| Crystal | Symmetry | Case | Theory | Remark | Electron effective mass [m_e] |
|---|---|---|---|---|---|
| CaTaO2N | Pmc21 | - | DFT (r2SCAN) | - | 0.87 |
| Cd3Zn2S4Te | R3m, rhombohedral | - | EV93 | - | 0.19 |
| C14H14Br2O2Se | P-1, triclinic | - | r2SCAN+rVV10 | - | 5.60 |
| C12H10Cl2ZnN2O4 | P-1, triclinic | cell parameters taken from C12H10Cl2HgN2O4 | HSE06+D3(BJ) | doubtful | 3.48 |
| Cs2ZnZrS4 | Fddd, orthorhombic | - | r2SCAN+rVV10 | - | 1.80 |
| Ba8Bi4O17 | P1, triclinic | - | DFT (r2SCAN) | - | 0.63 |
| BaMg2P2 | Fddd, orthorhombic | - | r2SCAN+rVV10 | - | 0.34 |
| Rb2NiOsO6 | P-3m1, trigonal | - | r2SCAN+U | - | 3.10 |
| La3GaOS5 | Pnma, orthorhombic | - | DFT (r2SCAN) | - | 0.55 |
| FeTaTe2 | Cm, monoclinic | - | r2SCAN+rVV10 | - | 1.20 |
| Rb2KNa3Br6 | C2/m, monoclinic | - | r2SCAN+rVV10 | - | 0.36 |
| B3N3Cl6 | R3, rhombohedral | - | r2SCAN+rVV10 | - | 0.93 |
| Sr5Bi2OTe | P4/mmm, tetragonal | - | TASK | - | 0.29 |
| CsKPdH2 | I4mm, tetragonal | - | MGGAC | - | 0.42 |
| In3GaSe4 | P3m1, trigonal | -2.4% [11-20] uniaxial strain | r2SCAN+D3(BJ) | - | 0.13 |
| C13H14N6O6 | P-1, triclinic | - | r2SCAN+rVV10 | - | 22.00 |
| Rb3TbHo2Se6 | C2/m, monoclinic | - | r2SCAN+rVV10 | - | 0.51 |
| TlCrPuO6 | P-31c, trigonal | - | DFT (r2SCAN) | - | 23.00 |
| NdHO | P4/nmm | - | DFT (r2SCAN) | - | 0.53 |
| BiMnO(AsO4) | P-1, triclinic | - | r2SCAN+U | - | 1.10 |
| Sr4Al6O12Te | I-43m | - | DFT (PBEsol) | - | 0.37 |
| CsBiBe2Br8 | R-3 | - | r2SCAN+rVV10 | - | 3.00 |
| CsBaIrH6 | F-43m, cubic | - | AK13 | doubtful | 1.35 |
| Mg2Al2Se4S | P-3m1, trigonal | - | r2SCAN+rVV10 | - | 0.33 |
| In2ZrCl5F | I4mm | - | r2SCAN+rVV10 | - | 1.80 |
| Cd3AlGa2Sb3Te3 | Cm, monoclinic | - | MVS | - | 0.12 |
| K2Ac2PaTe6 | C2/m, monoclinic | - | r2SCAN+rVV10 | - | 4.40 |
| ZrGeO4 | I41/a | -1.5% biaxial strain in the (001) plane | DFT (LDA) | - | 0.90 |
| BaYCuO3 | Cmcm, orthorhombic | - | DFT (r2SCAN) | - | 1.60 |
| MgSiO3 (magnesium metasilicate) | R32, rhombohedral | - | DFT (r2SCAN) | - | 0.39 |
| H9Si3N | P-1, triclinic | - | r2SCAN+rVV10 | - | 0.71 |
| Pd(AsF6)Br | P1 | - | r2SCAN+rVV10 | - | 0.27 |